Calculated properties

compound; symmetry; case; functional; remark; result
HfRu3Ga2; P-3m1; (10-10) surface, ending in RuGa over HfRu; r²SCAN; -; γ_surf 2.38 J/m^2
InNiPd2; P4/mmm; on the lattice of Pd2AuIn; HSE; -; "transverse wave speed cT in a polycrystalline solid 2.023 km/s; elastic Debye temperature θD 263.9 K"
Sr2Pd2Bi; C2/c; -; r2SCAN+rVV10; -; "mean Bader effective charge QB of Sr 1.33 e; mean Bader effective charge QB of Pd -0.95 e; mean Bader effective charge QB of Bi -0.76 e"
YMgAlGe2; P3m1; -; r²SCAN; -; maximum phonon energy 40 meV
Rb2PuBr6; P4/mnc; -; r2SCAN+rVV10; -; "ΔE_hull 0.0 meV/atom; cohesive energy (E_coh) 3.42 eV per atom; density 4.71 g/cm³; formation energy E_f calculated with spin–orbit coupling (SOC) -1.847 eV per atom"
InZnAgTe3; C2221; -; r2SCAN+rVV10; -; bulk modulus B 47 GPa
Cu4Pd2Ca2P5; I4/mmm; -; r²SCAN; -; "magnitude of the Cu quadrupole coupling constant 6.16 MHz; highest-frequency Cu NQR line 3.12 MHz"
AlRe2; I4/mmm; -; r²SCAN; -; "R(450 nm) 50 %; R(550 nm) 47 %; R(633 nm) 48 %; R(650 nm) 48 %"
InAuPtRh; Pmmm; -; r²SCAN; -; volume per atom 16.4 Å³ per atom
Sc6P2S3; C2/m; -; r²SCAN; -; "orbital-resolved DOS at EF for Sc 3d (eV⁻¹ per Sc atom) 0.73; orbital-resolved DOS at EF for P 3p (eV⁻¹ per P atom) 0.070; orbital-resolved DOS at EF for S 3p (eV⁻¹ per S atom) 0.041"
Cu3N; Pm-3m; -; r2SCAN + spin-orbit coupling; The undoped crystal's own electrons and holes change the coefficient by 10 μV/K or more up to 10¹⁸ per cm³ at 300 K, up to 10²⁰ at 600 K and up to 10²⁰ at 900 K, and the second set's often at heavier doping and lower temperature too. Those values, of which some even have their sign reversed, hang on the gap, and on giving electrons and holes the same relaxation time. r2SCAN usually makes a gap too narrow. HSE06 gives these bands a gap of 0.76 eV; "intrinsic conductivity per unit relaxation time (σ/τ) at T = 300 K 0.092 ×10¹⁸ per Ω m s; intrinsic conductivity per unit relaxation time (σ/τ) at T = 600 K 1.8 ×10¹⁸ per Ω m s; intrinsic conductivity per unit relaxation time (σ/τ) at T = 900 K 6.1 ×10¹⁸ per Ω m s"
Ag2CuSe2O6; C2/m; -; r2SCAN+U+rVV10; -; net magnetization 0.09 Bohr magnetons per atom